compound, symmetry, functional, Kurtz–Perry effective second-harmonic generation coefficient d_KP [pm/V], max. d_SHG (all polarizations parallel) [pm/V], Miller δ [pm/V]
GaGeAsS, "P3m1, #156", r2SCAN, 15.9, 22.8, 0.040